We ran DFT (r2SCAN) on Al1 Pt2 Sc1 Sr1 (I-4m2, no. 119) and found that its mean Bader basin volume V_Bader of Sr is 18.5 Å3, its mean Bader basin volume V_Bader of Sc is 11.2 Å3, its mean Bader basin volume V_Bader of Pt is 33.6 Å3 and its mean Bader basin volume V_Bader of Al is 9.9 Å3. When Ba1 Cu9 Ge4 (I4/mcm, no. 140) is calculated with DFT (r2SCAN), the compression modulus is 114 GPa. We ran r2SCAN+rVV10 on Bi1 C1 La3 (Pnma, no. 62) and found that its density of states at the Fermi energy including spin-orbit interaction is 0.36 per eV per atom. When C17H16N2 (I41) is calculated with r2SCAN+rVV10, the per-atom electron population of the occupied C(2p) states is 2.9, the mean energy of the filled carbon 2p states measured from the valence band edge is -4.20 eV, the per-atom electron population of the occupied H(1s) states is 0.7, the mean energy of the filled hydrogen 1s states measured from the valence band edge is -4.82 eV, the per-atom electron population of the occupied N(2p) states is 3.6 and the mean energy of the filled nitrogen 2p states measured from the valence band edge is -2.66 eV.